compound; symmetry; method; result
tetragonal BaGaAlSe4; P4/nbm; DFT (PBEsol); "unit-cell volume (14 atoms) 392.4 Å³; volume per atom 28.03 Å³"
monoclinic Ba2AuP2; C2/m; DFT (PBE); "unit-cell volume 605.0 Å³; number of formula units Z 4"
triclinic Cu8Ga7WO16; P1; DFT (r2SCAN); "unit-cell volume 375.7 Å³; number of formula units Z 1"
cubic W6RhNi; Pm-3; DFT (LDA); "unit-cell volume 116.2 Å³; number of formula units Z 1"
tetragonal BaLaCoSe4; I4mm; DFT (PBEsol); "unit-cell volume (Z = 2) 343.4 Å³; volume per atom 24.53 Å³"
rhombohedral ordered Na0.75Li0.25AuBr2; R-3m; PET-OMat-S (machine-learned potential); "unit-cell volume (hexagonal axes, 48 atoms) 1625 Å³; volume per atom 33.85 Å³"
Zr4C2TeSe; P-6m2; hybrid DFT (HSE06); "unit-cell volume 136.4 Å³; number of formula units Z 1; volume per atom 17.05 Å³"
VCoAl2; P4/mmm; DFT (r2SCAN); unit-cell volume (Z = 1) 50.88 Å³